Simulation summary

compound & symmetry & method & result \\
\hline
Cd3SeTe2 & Imm2 & DFT-PBEsol & volume of the conventional unit cell (Z = 2) 384.4 Å³; volume per atom 32.03 Å³ \\
Sr2InRh3O8 & R3m & mBEEF & volume of the conventional unit cell (hexagonal axes) 601.0 Å³; number of atoms in the cell 42 \\
CrCo3 & Pm-3m & DFT-HSE06 & volume of the conventional unit cell 51.06 Å³; number of atoms in the cell 4 \\
MnAu4In3 & I4/mmm & DFT-PBEsol & volume of the conventional unit cell (Z = 2) 297.0 Å³; volume per atom 18.56 Å³ \\
Y3Au4Zn2 & Amm2 & r²SCAN+rVV10 & volume of the conventional unit cell (18 atoms) 369.0 Å³ \\
HfZr3P2 & I4mm & PET-OMAD-S (machine-learned potential) & volume of the conventional unit cell 213.5 Å³; number of atoms in the cell 12 \\
PtSiSb2 & P2_1/c & r²SCAN+rVV10 & volume of the conventional unit cell 736.3 Å³; number of formula units Z 8; volume per atom 23.01 Å³ \\
ZrNi2 & Fd-3m & DFT-r2SCAN & volume of the conventional unit cell (Z = 8) 330.6 Å³ \\
pyrochlore Sc2Si2O7 & - & DFT-PBEsol & volume of the conventional unit cell 802.2 Å³; number of formula units Z 8; volume per atom 9.116 Å³ \\
MgCeSn & I4/mmm & SevenNet-l3i5 (machine-learned potential) & volume of the conventional unit cell (Z = 4) 326.7 Å³; volume per atom 27.23 Å³ \\
GaB5N3Sb3 & P-6m2 & optB88-vdW & volume of the conventional unit cell 191.8 Å³; number of formula units Z 1 \\
CuTaO3 & C2/m & r²SCANh & volume of the conventional unit cell (Z = 8) 548.4 Å³ \\